Formula	Space group	Functional	Remark	Result
tetragonal Be₃Fe	P4/mmm	HSE06 hybrid DFT	not the ground state; doubtful: it relaxed to a cell whose proportions differ from the given one's by over 8%	unit cell volume 35.01 Å³; number of atoms in the cell 4
Cs3NaS	Pm-3m	r2SCAN meta-GGA	-	unit cell volume (Z = 1) 325.4 Å³
cubic AlHO	P2₁3	r2SCAN meta-GGA	-	unit cell volume 121.6 Å³; number of atoms in the cell 12
CsCo2As2	I4/mmm	PET-OMat-S (machine-learned potential)	-	unit cell volume (10 atoms) 220.9 Å³